Calculated properties

With DFT (r2SCAN), we obtain for Pb3O4 (space group P42/mbc) an E_form of -1.17 eV per atom. When Pb3O4 (P42/mbc) is measured, the formation enthalpy is -734.7 kJ/mol (tetragonal, 298 K).
Calculations on the (100) surface of K2CrO4 (space group Pnma) (ending in KO over K, from the bulk band edges) with DFT (r2SCAN) yield a surface ionisation energy of 5.92 eV.
With r2SCAN+rVV10, we obtain for mackinawite (FeS) (space group P4/nmm) (at 600 K) a κ_L,a of 5.5 W m-1 K-1, a b-axis lattice thermal conductivity of 5.5 W m-1 K-1 and a κ_L,c of 0.90 W m-1 K-1.
Calculations on amorphous Sb15Se74.8S10.2 with a learned potential (remark: the network and its density may be an artifact of the potential) yield a volumetric mass density of 4.365 g/cm3 and an atomic density of 32.614 atoms/nm³.
With r2SCAN+rVV10 shifted to the HSE06 gap, we obtain for triclinic C₁₂H₂₂N₆O₁₀ (space group P-1, #2) a lowest photon energy with direct absorption coefficient α_dir ≥ 1 μm⁻¹ of 4.72 eV, a calculated absorption threshold measured from the band-gap energy of 0.47 eV, a lowest photon energy with direct absorption coefficient α_dir ≥ 10 μm⁻¹ of 5.53 eV, an α at 589 nm (direct transitions only) of 0.00 per μm and an ideal solar cell efficiency for a 0.5 μm thick absorber with direct absorption only of 0.0 %.
With DFT (r2SCAN), we obtain for Zn(OH)F (space group Pnma) a pressure coefficient of the band gap dE_g/dP of 33.0 meV/GPa, a calculated V(dE_g/dV) of -2.50 eV, a calculated slope of the minimum direct gap vs. ln(V/V_0) of -2.50 eV and a hydrostatic bulk modulus of 75.9 GPa.
With DFT (r2SCAN), we obtain for hexagonal Ba₂Au₂SnAs (space group P-6m2, #187) a shear modulus of 24.6 GPa, an elastic modulus of 63.6 GPa, a negative ratio of transverse to axial strain of 0.29, a ρ_calc of 7.99 g/cm3, a hydrostatic bulk modulus of 48.7 GPa and an elastic anisotropy (universal index) of 0.24.
Calculations on Zr₃AlC₂ MAX phase with r2SCAN + spin-orbit coupling (remark: The undoped crystal's own electrons and holes change the coefficient by 10 μV/K or more up to 10²¹ per cm³ at 300 K, up to 10²¹ at 600 K and up to 10²¹ at 900 K, and the second set's often at heavier doping and lower temperature too. Those values hang on the overlap, and on giving electrons and holes the same relaxation time. r2SCAN can close a real gap. HSE06 gives these bands no gap) yield an electrical conductivity per relaxation time σ/τ of the undoped material at 300 K of 240 ×10¹⁸ per Ω m s, an electrical conductivity per relaxation time σ/τ of the undoped material at 600 K of 240 ×10¹⁸ per Ω m s and an electrical conductivity per relaxation time σ/τ of the undoped material at 900 K of 240 ×10¹⁸ per Ω m s.
Calculations on monoclinic TaFeAl₂ (space group C2/m, #12) with DFT (r2SCAN) yield a mean atomic volume of 14.4 Å^3/atom.
Calculations on monoclinic Rb₃Ce₂YS₆ (space group C2/m, #12) with r2SCAN+rVV10 shifted to the HSE06 gap yield a static refractive index n(0) of 1.99, an optical permittivity ε_opt of 3.98, a RI at 589 nm of 2.05, an optical anisotropy Δn in the long-wavelength limit of 0.084, a birefringence at 589 nm of 0.099 and an Abbe number V_d of 23.
Calculations on monoclinic GaGeF₇ (space group P2₁/c, #14) with r2SCAN+rVV10 yield an E_form of -2.73 eV per atom.
With r2SCAN shifted to the HSE06 gap, we obtain for CaRuF5 (space group P21/c) an index of refraction for 589 nm light polarized perpendicular to the bc-plane of 1.58, a b-axis refractive index at 589 nm of 1.59 and a RI at 589 nm (along c) of 1.67.
Calculations on orthorhombic KAgCmTe₃ (space group Cmcm, #63) with r2SCAN+rVV10 yield an Ag 4d partial density of states at the Fermi level per eV per Ag atom of 0.26, a Cm 6d PDOS at E_F (states/eV/Cm atom) of 0.16, a Cm 5f PDOS at E_F (states/eV/Cm atom) of 0.15, a Te 5s partial density of states at the Fermi level per eV per Te atom of 0.006 and a Te 5p partial density of states at the Fermi level per eV per Te atom of 0.92.
With hybrid DFT (HSE06), we obtain for the (112) surface of Sr7GeN6 (space group Pbcn) (ending in 2 Sr (out of Sr3N) over SrN (out of Sr3N) and Sr, from the bulk band edges) a surface EA of 0.15 eV.
Calculations on holes in SrGeO3 (space group C2/c) with r2SCAN + spin-orbit coupling yield a Seebeck coefficient α for a doping density of 1e+18/cm³ at 900 K of 809 μV K⁻¹, a Seebeck coefficient α for a doping density of 1e+19/cm³ at 900 K of 611 μV K⁻¹, a Seebeck coefficient α for a doping density of 1e+20/cm³ at 900 K of 412 μV K⁻¹ and a Seebeck coefficient α for a doping density of 1e+21/cm³ at 900 K of 214 μV K⁻¹.
Calculations on rhombohedral AgTaO₃ (space group R-3c, #167) with hybrid DFT (HSE06) yield a calculated minimum direct energy gap of 3.50 eV.
Calculations on monoclinic KTcF₅ (space group C2/c, #15) with r2SCAN shifted to the HSE06 gap yield a lowest photon energy with direct absorption coefficient α_dir ≥ 1 μm⁻¹ of 4.44 eV, a calculated absorption threshold measured from the band-gap energy of 0.92 eV, a lowest photon energy with direct absorption coefficient α_dir ≥ 10 μm⁻¹ of 4.47 eV, an α at 589 nm (direct transitions only) of 0.00 per μm and an ideal solar cell efficiency for a 0.5 μm thick absorber with direct absorption only of 0.0 %.
Calculations on AuGa5Te8 (space group C2) with r2SCAN+rVV10 yield a shear modulus of 20.8 GPa, an elastic modulus of 52.7 GPa, a negative ratio of transverse to axial strain of 0.26, a ρ_calc of 6.10 g/cm3, a hydrostatic bulk modulus of 37.3 GPa and an elastic anisotropy (universal index) of 0.68.
Calculations on tetragonal ScRuSbO₆ (space group P4₂nm, #102) with DFT (r2SCAN) yield a m_e* (DOS) of 7.1 m_e, a N_C (300 K) of 4.7e+20 per cm³, a splitting between the lowest CB and the next like-spin CB of 0.00 eV, a valence-band hole effective mass of 12 m_e, a density of states effective mass of holes of 22 m_e and a N_v at 300 K of 2.7e+21 per cm³.
Calculations on rhombohedral LaInSe₂ (space group R3m, #160) with hybrid DFT (HSE06) (remark: without LO-TO splitting) yield a highest Γ-point phonon frequency of 154 cm⁻¹.
Calculations on Ti5Mn24 (space group I-43m) with DFT (r2SCAN) yield a Ti 3d partial density of states at the Fermi level per eV per Ti atom of 0.73 and a Mn 3d partial density of states at the Fermi level per eV per Mn atom of 0.51.
Calculations on a sulfur interstitial (Sᵢ) in tetragonal AgGaS₂ with r2SCAN with HSE06 band edges yield a (+1/0) CTL above the VBM of 0.50 eV and a (+1/0) CTL below the CBM of 1.75 eV.
Calculations on monoclinic Lu₂Mg₃O₆ (space group C2/c, #15) with DFT (r2SCAN) yield a total magnetic moment per atom of 0.00 Bohr magnetons per atom.
Calculations on monoclinic ordered Mo₀.₅W₀.₅Se₁.₇₅S₀.₂₅ (space group Cm, #8) (uniaxial [001] strain of -1.5%) with GFN1-xTB (tight binding) (remark: doubtful: it relaxed to a cell whose proportions differ from the given one's by over 8%) yield a total energy per atom referenced to zero strain of 2.096 meV/atom and a σ (uniaxial, tension positive) of -2.385 GPa.
Calculations on a configurationally random alloy of (Ni₀.₃₇₅Mg₀.₆₂₅)₂GeO₄ (space group Fd-3m, #227) with r2SCAN+U yield an E_mix of -6.0 meV/atom, an interaction parameter of mixing Ω_mix of -0.090 eV per shared site, a net spin moment m_s of 0.00 Bohr magnetons per atom, a ρ_calc of 5.01 g/cm3 and a deviation from Vegard's law, (V − V_Vegard)/V_Vegard of -0.1 %.
Calculations on Ni–Cu–P glass (51 at.% Ni, 30 at.% Cu and 19 at.% P) with DFT (r2SCAN) (remark: a learned potential made the glass; this method failed its lab check) yield a total thermal conductivity k (100 K) of 2.43 W m-1 K-1, a total thermal conductivity k (150 K) of 3.45 W m-1 K-1, a total thermal conductivity k (200 K) of 4.40 W m-1 K-1, a total thermal conductivity k (250 K) of 5.34 W m-1 K-1, a total thermal conductivity k (400 K) of 8.15 W m-1 K-1 and a total thermal conductivity k (500 K) of 10.0 W m-1 K-1.
Calculations on orthorhombic ZrTi₂Co (space group Pnma, #62) with DFT (r2SCAN) yield a plasma frequency ω_p of 1.99 eV, a Fermi-surface rms average of v_F of 1.62 ×10⁵ m/s, an electrical resistivity times electron MFP of 22.7 ×10⁻¹⁶ Ω m², a smallest principal plasma frequency of 1.56 eV, a maximum plasma energy ħω_p of 2.45 eV and an electrical resistivity times electron mean free path (ρ·λ) for transport along the best axis of 16.4 ×10⁻¹⁶ Ω m².
Calculations on amorphous SiZnAlOx (Si:Zn:Al = 70:24:6) with r2SCAN+rVV10 (remark: a learned potential made the glass) yield a harmonic lattice specific heat C_V at 100 K of 0.264 kJ/(kg K), a harmonic lattice specific heat C_V at 150 K of 0.394 kJ/(kg K), a harmonic lattice specific heat C_V at 200 K of 0.501 kJ/(kg K), a harmonic lattice specific heat C_V at 250 K of 0.589 kJ/(kg K), a harmonic lattice specific heat C_V at 300 K of 0.662 kJ/(kg K) and a harmonic lattice specific heat C_V at 400 K of 0.772 kJ/(kg K).
Calculations on tetragonal LaPtPb₂Si (space group I4mm, #107) with AM05 yield an E_form of -0.46 eV per atom.
Calculations on monoclinic Sr₂Ir₂In₃ (space group C2/m, #12) with DFT (r2SCAN) yield an elastic constant C44 of 66.5 GPa, an elastic constant C55 of 33.1 GPa, an elastic constant C66 of 29.2 GPa, an elastic constant C15 of 1.6 GPa, an elastic constant C25 of 10.9 GPa and an elastic constant C35 of 16.5 GPa.
With r2SCAN with HSE06's shift, we obtain for amorphous Si25Ge21Se54 (remark: a learned potential made the glass) a refractive index at a wavelength of 1550 nm of 2.653.
Calculations on tetragonal Zn₂SnSe₄ (space group I-42m, #121) with SG4 yield an average electron effective mass of 0.12 m_e.